Calculated properties

Q: What does Boltzmann equation in r²SCAN, with S's mass set to 79 give for Ga2SiS (space group I-42d) (temperature: 300, grain: 20, mass of: S, mass: 79.0)?
A: The mean lattice thermal conductivity in grains of 20 nm at 300 K by the Boltzmann equation in r2SCAN, with one element's mass changed is 2.99 W/(m K).